## SrPt4B4 in I4/m
DFT (r2SCAN) results
remark: metallic, and in good metals electrons carry most of the heat
bulk over shear modulus: 5.10
longitudinal sound speed: 4.34 km/s
transverse sound speed: 1.71 km/s
mean sound speed: 1.94 km/s
Debye temperature: 241 K
minimum lattice thermal conductivity: 0.75 W/(m K)